Calculated properties

According to DFT-HSE06, antimony substituting for chromium in A15 Cr3Si (1 in every 24 substituted) has a D(E) averaged from about 0.4 eV below to about 0.4 eV above E_F of 0.472 states/eV per atom.